First-principles data

NiRhCo (P3m1) by DFT (PBEsol) (remark: doubtful) → conventional cell volume 34.98 Å³, number of atoms in the cell 3
Mo5P6 (Pm) by r2SCAN meta-GGA → unit cell volume 663.1 Å³, number of formula units Z 4, volume per atom 15.07 Å³
triclinic NbSeF2 (P-1, No. 2) by r2SCAN+rVV10 → volume of the conventional unit cell (80 atoms) 1534 Å³
trigonal Al2PAs (P3m1, No. 156) by PET-OMat-S (machine-learned potential) → cell volume 266.0 Å³, number of formula units Z 3
CdBeSe2 (Cc) by r2SCAN+rVV10 → unit-cell volume (Z = 12) 1053 Å³
LiF (I4/mmm) by rVV10 (remark: doubtful: two programs disagree under rVV10) → conventional cell volume 83.28 Å³, number of atoms in the cell 8
Na2Cu2PoO6 (C2/m) by r2SCAN+U → cell volume (22 atoms) 286.2 Å³
chalcopyrite AgAlSe2 by DFT (PBEsol) → cell volume V (16 atoms) 385.2 Å³, volume per atom 24.08 Å³
tetragonal HfFeIr2Co2Al2 (P-4m2, No. 115) by MACE-MPA-0 (machine-learned potential) → cell volume (8 atoms) 110.9 Å³
Zr2CS MAX phase by MACE-MPA-0 (machine-learned potential) → cell volume V (8 atoms) 124.0 Å³
trigonal ZrSSe (P3m1, No. 156) by PET-OMAD-S+D3(BJ) (machine-learned potential) → unit-cell volume 64.47 Å³, number of atoms in the cell 3, volume per atom 21.49 Å³
trigonal WMoS3Te (P3m1, No. 156) by PET-OMAD-S+D3(BJ) (machine-learned potential) → volume of the unit cell 107.4 Å³, number of formula units Z 1
monoclinic In2Zr6P3S6 (C2/m, No. 12) by r2SCAN meta-GGA → unit cell volume (34 atoms) 765.0 Å³
AgBeP (F-43m) by r2SCAN+rVV10 → volume of the unit cell 173.3 Å³, number of atoms in the cell 12
RuBi4I2 (I4/m) by rev-vdW-DF2 → unit-cell volume 959.0 Å³, number of atoms in the cell 28
rhombohedral RuCoSi4 (R-3m, No. 166) by MACE-MPA-0 (machine-learned potential) (remark: doubtful: it relaxed to a cell whose proportions differ from the given one's by over 8%) → volume of the conventional unit cell (hexagonal axes, 18 atoms) 252.8 Å³, volume per atom 14.04 Å³
β-MoB by r2SCAN meta-GGA → volume of the conventional unit cell 82.40 Å³, number of atoms in the cell 8
LiAgFeNi3O8 (R3m) by DFT (PBEsol) → volume of the unit cell (hexagonal axes) 415.5 Å³, number of formula units Z 3, volume per atom 9.892 Å³
monoclinic AgBiHgI6 (C2, No. 5) by r2SCAN+rVV10 → unit cell volume 669.4 Å³, number of atoms in the cell 18
orthorhombic CuGaSSe (I2_12_12_1, No. 24) by MACE-MPA-0 (machine-learned potential) → unit-cell volume (Z = 4) 334.3 Å³
Cu7Ga (Fm-3m) by HSE12s → unit cell volume 397.5 Å³, number of atoms in the cell 32
monoclinic CaAu11Sn (C2/m, No. 12) by r2SCAN meta-GGA → cell volume V (26 atoms) 507.8 Å³, volume per atom 19.53 Å³
rhombohedral Bi2SbCl (R-3m, No. 166) by DFT (PBEsol) → unit cell volume (hexagonal axes, 12 atoms) 337.5 Å³
orthorhombic Y7Ir2Te2 (Imm2, No. 44) by MACE-MPA-0 (machine-learned potential) → cell volume V (Z = 2) 594.0 Å³, volume per atom 27.00 Å³